| crystal | symmetry | functional | remark | result |
|---|---|---|---|---|
| hexagonal K2SiF6 | P6_3mc | DFT-r2SCAN | signs depend on the cell's orientation | electro-optic tensor element r13 -0.30 pm/V; electro-optic tensor element r51 -0.21 pm/V; electro-optic tensor element r33 -0.15 pm/V |
| BeCdSi2As4 | I-4 | DFT-r2SCAN | signs depend on the cell's orientation | electro-optic tensor element r63 2.11 pm/V; electro-optic tensor element r41 2.02 pm/V; electro-optic tensor element r51 0.24 pm/V; electro-optic tensor element r13 0.23 pm/V |
| Na2LiBe2F7 | P-421m | DFT-r2SCAN | signs depend on the cell's orientation | electro-optic tensor element r41 0.21 pm/V; electro-optic tensor element r63 -0.07 pm/V |
| BiZnO3 | R3 | DFT-r2SCAN | signs depend on the cell's orientation | electro-optic tensor element r51 4.93 pm/V; electro-optic tensor element r41 -3.64 pm/V; electro-optic tensor element r11 -2.87 pm/V; electro-optic tensor element r33 -2.73 pm/V; electro-optic tensor element r22 -1.29 pm/V; electro-optic tensor element r13 0.88 pm/V |
| Y4Al4O11 | Pm | DFT-r2SCAN | signs depend on the cell's orientation | electro-optic tensor element r11 -4.82 pm/V; electro-optic tensor element r33 3.75 pm/V; electro-optic tensor element r31 -2.34 pm/V; electro-optic tensor element r51 1.43 pm/V; electro-optic tensor element r13 1.05 pm/V; electro-optic tensor element r53 -0.95 pm/V |
| P2Se2O9 | Cc | DFT-r2SCAN | signs depend on the cell's orientation | electro-optic tensor element r23 -2.18 pm/V; electro-optic tensor element r21 -2.11 pm/V; electro-optic tensor element r53 -2.00 pm/V; electro-optic tensor element r42 -0.87 pm/V |
| HgBeS2 | I-42d | DFT-r2SCAN | signs depend on the cell's orientation | electro-optic tensor element r63 -11.4 pm/V; electro-optic tensor element r41 -4.33 pm/V |
| CrN2 | P-6m2 | DFT-r2SCAN | signs depend on the cell's orientation | electro-optic tensor element r22 0.57 pm/V |
| CaZr(SO4)3 | R3c | DFT-r2SCAN | signs depend on the cell's orientation | electro-optic tensor element r13 -1.80 pm/V; electro-optic tensor element r22 -1.30 pm/V; electro-optic tensor element r33 1.10 pm/V; electro-optic tensor element r51 -0.63 pm/V |
| ScNbIr2Sb2 | Pmn2_1 | DFT-r2SCAN | signs depend on the cell's orientation | electro-optic tensor element r33 0.58 pm/V; electro-optic tensor element r13 0.51 pm/V; electro-optic tensor element r51 0.34 pm/V; electro-optic tensor element r42 -0.17 pm/V; electro-optic tensor element r23 -0.15 pm/V |
| Rb3V5O14 | P31m | DFT-r2SCAN | signs depend on the cell's orientation | electro-optic tensor element r51 14.7 pm/V; electro-optic tensor element r13 3.81 pm/V; electro-optic tensor element r11 -2.35 pm/V; electro-optic tensor element r33 -1.45 pm/V |
| CaZnOS | Cmc2_1 | DFT-r2SCAN | signs depend on the cell's orientation | electro-optic tensor element r33 -1.57 pm/V; electro-optic tensor element r23 -0.63 pm/V; electro-optic tensor element r51 0.61 pm/V; electro-optic tensor element r13 0.60 pm/V; electro-optic tensor element r42 -0.32 pm/V |
| CsAlSiO4 | Pna21 | DFT-r2SCAN | signs depend on the cell's orientation | electro-optic tensor element r42 0.40 pm/V; electro-optic tensor element r23 0.39 pm/V; electro-optic tensor element r51 -0.39 pm/V; electro-optic tensor element r33 -0.37 pm/V; electro-optic tensor element r13 -0.21 pm/V |
| Li2SiF6 | P321 | DFT-r2SCAN | signs depend on the cell's orientation | electro-optic tensor element r11 0.13 pm/V; electro-optic tensor element r41 -0.01 pm/V |
| Cu3TaTeSe2S | Cm | DFT-r2SCAN | signs depend on the cell's orientation | electro-optic tensor element r53 0.53 pm/V; electro-optic tensor element r31 0.28 pm/V; electro-optic tensor element r33 -0.06 pm/V; electro-optic tensor element r11 0.03 pm/V |
| CdZnS2 | Cm | DFT-r2SCAN | signs depend on the cell's orientation | electro-optic tensor element r51 -1.11 pm/V; electro-optic tensor element r62 1.09 pm/V; electro-optic tensor element r21 1.05 pm/V; electro-optic tensor element r13 -1.02 pm/V |